Simulation summary

[r2SCAN meta-GGA] double perovskite Sr2LuSbO6 (P21/c, monoclinic): unit-cell volume = 274.6 Å³, number of atoms in the cell = 20
[r2SCAN meta-GGA] Y3MnGa3Ge2 (P-62m): unit-cell volume = 177.8 Å³, number of formula units Z = 1